First-principles data

Compound & Method & Remark & Clamped-ion relative permittivity & Relative permittivity εr (static) \\
\hline
glassy 37.9Bi₂O₃–62.1PbO (mol%) & r2SCAN+rVV10 & a learned potential made the glass; the cells have voids & 5.30 & 25.1 \\
amorphous Hf38La33Si29 oxide & r2SCAN+rVV10 & a learned potential made the glass & 3.61 & 17.0 \\
glassy Si₀.₅₅Al₀.₄₅O₁.₀₆N₀.₄₇₆ & r2SCAN+rVV10 & a learned potential made the glass & 3.09 & 7.64 \\
glassy 65SiO₂–35ZnO (mol%) & r2SCAN+rVV10 & a learned potential made the glass & 2.53 & 5.97 \\